With MACE-MPA-0 (machine-learned potential), we obtain for GaInO₃ [P2/m] a cell volume (10 atoms) of 184.9 Å³ and a volume per atom of 18.49 Å³.
With rigid-ion Morse (force field), we obtain for ordered Zr₀.₂₅Ti₀.₇₅O₂ [Cmmm] a cell volume (24 atoms) of 265.0 Å³.
Calculations on BaSrIrBiO6 [P1] with MACE-MPA-0 (machine-learned potential) yield a cell volume (Z = 1) of 152.5 Å³.
Calculations on DyPtBi [F4̄3m] with LDA+U yield a cell volume of 288.8 Å³ and a number of atoms in the cell of 12.
With PET-OMat-S+D3(BJ) (machine-learned potential), we obtain for SiGe₅N₈ [I4̄] a cell volume of 311.0 Å³, a number of formula units Z of 2 and a volume per atom of 11.11 Å³.
With DFT (r2SCAN), we obtain for L11 PtAg [R-3m] a cell volume (hexagonal axes, 6 atoms) of 96.12 Å³ and a volume per atom of 16.02 Å³.
With DFT (PBE), we obtain for ordered Ba₀.₅Sr₀.₅VO₃ [P6̄m2] a cell volume of 134.8 Å³ and a number of atoms in the cell of 10.
With TM, we obtain for ordered PbS₀.₄Se₀.₂Te₀.₄ [I4mm] a cell volume of 601.8 Å³, a number of atoms in the cell of 20 and a volume per atom of 30.09 Å³.
With DFT (r2SCAN), we obtain for EuSeO₃ [P1̄] a cell volume of 175.3 Å³ and a number of formula units Z of 2.
Calculations on ordered Mg₀.₄Hg₀.₄Zn₀.₂S [R3m] with DFT (PBEsol) yield a cell volume (hexagonal axes, 30 atoms) of 688.9 Å³.
Calculations on ordered Si₀.₅Sn₀.₅ [P6₃/mmc] with DFT (LDA) yield a cell volume (4 atoms) of 86.32 Å³.
Calculations on WMnCo₂ [Fm3̄m] with DFT (r2SCAN) yield a cell volume of 202.7 Å³, a number of atoms in the cell of 16 and a volume per atom of 12.67 Å³.
Calculations on PtGa₂Al₆ [Immm] with DFT (r2SCAN) yield a cell volume of 321.7 Å³ and a number of atoms in the cell of 18.
Calculations on Sc3GaAl2P6 [C222] with DFT (r2SCAN) yield a cell volume of 492.4 Å³ and a number of atoms in the cell of 24.
With DFT (PBE), we obtain for HfRuN₂ [P6̄m2] a cell volume (4 atoms) of 44.16 Å³.
Calculations on Cs2La2S3 [R-3m] with r2SCAN+rVV10 yield a cell volume (hexagonal axes) of 770.7 Å³ and a number of formula units Z of 3.